Simulation summary

formula & space group & functional & result \\
\hline
CrB-type YGe & - & DFT (PBEsol) & unit cell volume (8 atoms) 176.1 Å³ \\
CoRh & Cmmm & PET-OMat-S (machine-learned potential) & unit cell volume (4 atoms) 52.58 Å³ \\
BiSeI & Pnma & DFT (r2SCAN) & volume of the conventional unit cell (Z = 4) 420.8 Å³ \\
NbO2F & Imma & DFT (r2SCAN) & conventional cell volume 243.2 Å³; number of atoms in the cell 16 \\
Zn2HgCdS4 & Pm & MACE-MPA-0+D3(BJ) (machine-learned potential) & volume of the unit cell 179.4 Å³; number of formula units Z 1; volume per atom 22.42 Å³ \\
SrCaAuSb & F-43m & DFT (r2SCAN) & cell volume 455.4 Å³; number of formula units Z 4 \\
Sc4CBiPb & Cmcm & DFT (r2SCAN) & unit-cell volume 608.5 Å³; number of atoms in the cell 28 \\
Na2O & P6_3/mmc & PBE+D4 & cell volume 80.47 Å³; number of atoms in the cell 6; volume per atom 13.41 Å³ \\